Computed values

Formula & Symmetry & Method & Result \\
\hline
La2Pt2Te & I4/mmm & r2SCAN+rVV10 & mean Bader basin volume (La) 22.1 Å³; mean Bader basin volume (Pt) 23.9 Å³; mean Bader basin volume (Te) 39.7 Å³ \\
intermetallic PuOs2 & Fd-3m, #227 & r2SCAN & mean Bader basin volume (Pu) 17.9 Å³; mean Bader basin volume (Os) 18.1 Å³ \\
rubidium sodium indium chloride (Rb2NaInCl6) & Fm-3m, #225 & r2SCAN+rVV10 & mean Bader basin volume (Rb) 29.6 Å³; mean Bader basin volume (Na) 8.3 Å³; mean Bader basin volume (In) 13.1 Å³; mean Bader basin volume (Cl) 32.7 Å³ \\
intermetallic Ba2InGa2 & C2/c, #15 & r2SCAN & mean Bader basin volume (Ba) 30.4 Å³; mean Bader basin volume (In) 37.7 Å³; mean Bader basin volume (Ga) 31.0 Å³ \\
silver hafnium telluride (Ag2HfTe3) & C2/m, #12 & r2SCAN+rVV10 & mean Bader basin volume (Ag) 21.6 Å³; mean Bader basin volume (Hf) 15.1 Å³; mean Bader basin volume (Te) 35.6 Å³ \\
sodium silver lead fluoride (NaAgPbF6) & P42nm, #102 & r2SCAN & mean Bader basin volume (Na) 8.5 Å³; mean Bader basin volume (Ag) 20.0 Å³; mean Bader basin volume (Pb) 13.4 Å³; mean Bader basin volume (F) 16.8 Å³ \\
intermetallic Ca2ZnGa & Fm-3m, #225 & r2SCAN & mean Bader basin volume (Ca) 15.1 Å³; mean Bader basin volume (Zn) 30.7 Å³; mean Bader basin volume (Ga) 36.3 Å³ \\
C2H14F2Fe2N2O10S2 & P-1 & r2SCAN+U+rVV10 & mean Bader basin volume (N) 12.7 Å³; mean Bader basin volume (H) 3.1 Å³; mean Bader basin volume (Fe) 9.6 Å³; mean Bader basin volume (C) 7.6 Å³; mean Bader basin volume (O) 15.7 Å³; mean Bader basin volume (S) 3.5 Å³ \\
intermetallic TiNiGa & P-62m, #189 & r2SCAN & mean Bader basin volume (Ti) 10.2 Å³; mean Bader basin volume (Ni) 15.5 Å³; mean Bader basin volume (Ga) 15.2 Å³ \\
intermetallic CuAg5 & Cm, #8 & r2SCAN & mean Bader basin volume (Cu) 13.4 Å³; mean Bader basin volume (Ag) 17.0 Å³ \\
MnIn(BO3)2 & P-1, #2 & r2SCAN+U & mean Bader basin volume (Mn) 7.9 Å³; mean Bader basin volume (In) 11.4 Å³; mean Bader basin volume (B) 1.5 Å³; mean Bader basin volume (O) 12.6 Å³ \\
potassium lanthanum niobium oxide (K2LaNb5O15) & P4/mbm, #127 & r2SCAN & mean Bader basin volume (K) 18.9 Å³; mean Bader basin volume (La) 16.9 Å³; mean Bader basin volume (Nb) 8.9 Å³; mean Bader basin volume (O) 14.2 Å³ \\
intermetallic Sc2Ni3Ru & P63/mmc, #194 & r2SCAN & mean Bader basin volume (Sc) 10.7 Å³; mean Bader basin volume (Ni) 14.5 Å³; mean Bader basin volume (Ru) 19.8 Å³ \\
intermetallic CaPd4Ga8 & I4/mmm, #139 & r2SCAN & mean Bader basin volume (Ca) 13.6 Å³; mean Bader basin volume (Pd) 18.4 Å³; mean Bader basin volume (Ga) 15.6 Å³ \\
Ba5Si4 & C2/m & r2SCAN & mean Bader basin volume (Ba) 31.3 Å³; mean Bader basin volume (Si) 36.5 Å³ \\
intermetallic Y2AgAu3 & P-3m1, #164 & r2SCAN & mean Bader basin volume (Y) 14.6 Å³; mean Bader basin volume (Ag) 19.7 Å³; mean Bader basin volume (Au) 26.2 Å³ \\
lead lanthanum oxide (Pb4La2O7) & P-1, #2 & r2SCAN+rVV10 & mean Bader basin volume (Pb) 27.4 Å³; mean Bader basin volume (La) 18.6 Å³; mean Bader basin volume (O) 15.1 Å³ \\
intermetallic LaAg2Bi2 & Cmcm, #63 & r2SCAN+rVV10 & mean Bader basin volume (La) 23.6 Å³; mean Bader basin volume (Ag) 19.7 Å³; mean Bader basin volume (Bi) 33.1 Å³ \\
copper germanide (Cu10Ge3) & P63/m, #176 & r2SCAN & mean Bader basin volume (Cu) 11.6 Å³; mean Bader basin volume (Ge) 15.6 Å³ \\
intermetallic Sc5CoPt2In2 & P4/mbm, #127 & r2SCAN & mean Bader basin volume (Sc) 12.0 Å³; mean Bader basin volume (Co) 27.8 Å³; mean Bader basin volume (Pt) 27.5 Å³; mean Bader basin volume (In) 29.3 Å³ \\
Na3ThBr7 & Cm & r2SCAN+rVV10 & mean Bader basin volume (Na) 10.1 Å³; mean Bader basin volume (Th) 21.3 Å³; mean Bader basin volume (Br) 40.9 Å³ \\
cesium thallium antimonide (Cs2Tl3Sb) & C2/c, #15 & r2SCAN & mean Bader basin volume (Cs) 44.4 Å³; mean Bader basin volume (Tl) 42.1 Å³; mean Bader basin volume (Sb) 48.2 Å³ \\
FrAsS3 & Immm, #71 & r2SCAN+rVV10 & mean Bader basin volume (Fr) 40.7 Å³; mean Bader basin volume (As) 14.9 Å³; mean Bader basin volume (S) 33.9 Å³ \\
ordered Hf0.5Zr4.5Sn & P4/mmm, #123 & r2SCAN & mean Bader basin volume (Hf) 24.2 Å³; mean Bader basin volume (Zr) 20.6 Å³; mean Bader basin volume (Sn) 31.0 Å³ \\
intermetallic CaYAgZn & P4mm, #99 & r2SCAN & mean Bader basin volume (Ca) 15.5 Å³; mean Bader basin volume (Y) 17.4 Å³; mean Bader basin volume (Ag) 32.8 Å³; mean Bader basin volume (Zn) 30.3 Å³ \\
intermetallic KSrHgBi & F-43m, #216 & r2SCAN+rVV10 & mean Bader basin volume (K) 20.3 Å³; mean Bader basin volume (Sr) 22.2 Å³; mean Bader basin volume (Hg) 38.4 Å³; mean Bader basin volume (Bi) 52.9 Å³ \\
lead bismuth telluride (Pb4Bi2Te7) & R-3m, #166 & r2SCAN+rVV10 & mean Bader basin volume (Pb) 27.4 Å³; mean Bader basin volume (Bi) 27.9 Å³; mean Bader basin volume (Te) 40.5 Å³ \\
dysprosium chromium oxide (DyCrO3) & Pnma, #62 & r2SCAN+U & mean Bader basin volume (Dy) 12.8 Å³; mean Bader basin volume (Cr) 7.4 Å³; mean Bader basin volume (O) 11.5 Å³ \\
PuCl5F & Imm2, #44 & r2SCAN+rVV10 & mean Bader basin volume (Pu) 17.0 Å³; mean Bader basin volume (Cl) 31.3 Å³; mean Bader basin volume (F) 15.9 Å³ \\
yttrium indium oxide (Y6In3O) & Cmc21, #36 & r2SCAN & mean Bader basin volume (Y) 22.1 Å³; mean Bader basin volume (In) 42.1 Å³; mean Bader basin volume (O) 14.6 Å³ \\
ordered RaSe0.5S0.5 & R-3m, #166 & r2SCAN+rVV10 & mean Bader basin volume (Ra) 32.9 Å³; mean Bader basin volume (Se) 44.4 Å³; mean Bader basin volume (S) 39.7 Å³ \\
Co2GaAl & P4/mmm & r2SCAN & mean Bader basin volume (Co) 14.6 Å³; mean Bader basin volume (Ga) 11.7 Å³; mean Bader basin volume (Al) 5.1 Å³ \\